Computed values

Sr4Ru2WO12 (R-3) by DFT-r2SCAN → gain of a spin spiral over the lowest collinear order 1.9 meV per magnetic atom, twist of the spin spiral 209 ° per nm, period of the spin spiral 17 Å